Calculated properties

V2ZnMgO6 in Cm by r2SCAN+U => NN V–O separation 1.64 angstrom, NN Zn–O separation 1.96 angstrom, NN Mg–O separation 1.99 angstrom
Li2LaAlO4 in I-42m by hybrid DFT (HSE06) (remark: without LO-TO splitting) => ω_max(Γ) 703 cm-1
C2H14N2O6P2 in P21/c by r2SCAN+rVV10 => mean Bader basin volume V_Bader of C 8.1 Å³, mean Bader basin volume V_Bader of H 4.4 Å³, mean Bader basin volume V_Bader of P 3.8 Å³, mean Bader basin volume V_Bader of O 18.2 Å³, mean Bader basin volume V_Bader of N 12.9 Å³
WCdN2 in P63/mmc by Boltzmann equation in r2SCAN => off-diagonal fraction κOD/κL at 300 K (BTE, r2SCAN) 0.77 %, r2SCAN BTE mode-averaged phonon linewidth normalized by frequency at 300 K 1.16 %
IrCu2AgCl8 in P-1 by hybrid DFT (HSE06) => calculated smallest direct gap 0.48 eV
Zr7Ba2O16 in R-3, Zr_i by r2SCAN with HSE06 band edges (remark: further charges may be stable) => number of unpaired electrons (q = +4) 0.00, number of unpaired electrons (q = +3) 1
GaIrRuCa2Si in Pmm2, +6.75% shear, axes [010] and [100] by PET-MAD-S 1.6 (machine-learned potential) => total energy per atom referenced to zero strain 21.63 meV atom⁻¹, shear stress component 4.966 GPa
Ba7RhB6O18 in R-3 by DFT (r2SCAN) => rhodium site moment 0.52 μ_B
NiHfSi2 in P4/nmm by DFT (r2SCAN) => density of states within about 0.2 eV of the Fermi energy 0.555 states/eV per atom
Ti2Sb in P63/mmc by DFT (r2SCAN) => theoretical density 6.648 g cm⁻³, mean nearest-neighbour distance 2.755 angstrom, cell parameter a 4.752 angstrom, unit cell dimension c 5.555 angstrom, ⟨dNN⟩ (Sb site, 11-fold coordination) 2.931 angstrom
CuCs2I2Br4 in I4/mmm by r2SCAN+rVV10 => net magnetization 0.037 T
GdAsTe in Pnma by r2SCAN+rVV10 => heat of formation -1.38 eV per atom